First-principles data

Compound, Space group, Method, Remark, Total spin moment [μB per formula unit]
Ca₂ZrSnO₆, P2₁/c, GGA-PBE, -, 0.00
Fe₃Al, Fm3̄m, LDA, -, 5.74
KFeZrF₇, Cmcm, r²SCAN, another spin order may be lower, 4.0
NaLaVO₄, P4/nmm, r2SCAN+U, -, 0.00
CrSbO₄, I4₁md, r2SCAN+U, -, 0.00
BiMnO(PO4), P-1, r2SCAN+U, -, 0.00
La2Mn2CGa2, C2/m, r²SCAN, another spin order may be lower, 4.65
Cr₂ZnN, P6₃/mmc, r²SCAN, -, 0.00
VNbO4, Cmmm, WC, other calculations of this phase find no net moment, 1.84
V₂SiO₄, Fd3̄m, r2SCAN+U, -, 0.00
CoNi₆O₈, I4/mmm, PBE+U, -, 0.00
CuSiO₃, Pbcn, r2SCAN+U, the magnetic order is undecided, 0.00
CaGa2O4, Fd-3m, HSE, -, 0.00
CaAu₅, F4̄3m, r2SCAN+rVV10, -, 0.00
TiCrSn₂O₈, Immm, SCAN, another spin order may be lower, 2.00
NiAs₂O₆, P3̄1m, r²SCAN, -, 0.00
L10 CoPt, -, SCAN, -, 2.43
Re2Os2N, P63/mmc, r²SCAN, -, 0.00
Na₅InP₆O₁₈, P1, r2SCAN+rVV10, -, 0.00
Sr₃HfVO₇, I4mm, r²SCAN, another spin order may be lower, 1.00
Mg5CoO6, C2/m, r2SCAN+U, -, 0.00
LuOF, R-3m, rev-vdW-DF2, -, 0.00
anti-rutile Ti₂N, -, r²SCAN, -, 0.00
K₃Mg₂PuCl₉, P3̄m1, r2SCAN+U, -, 6.0
NbTcB, Cmcm, r²SCAN, -, 0.00
Y2Fe2Ga, Immm, HSE, another spin order may be lower, 4.78
CrNiAs, P6̄2m, GGA-PBE, -, 2.99
Nb₅CoZn₄, P4/mmm, r2SCAN+rVV10, doubtful; another spin order may be lower, 1.73
CrRuTe₃, P2₁/m, r2SCAN+rVV10, the magnetic order is undecided, 3.27
Mo₃Se₂I₂, R3, r²SCAN, -, 0.00
Sr₂GaHf₂N₅, P3m1, r²SCAN, -, 0.00
Li₂AmF₆, P3̄1m, r²SCAN, -, 5.00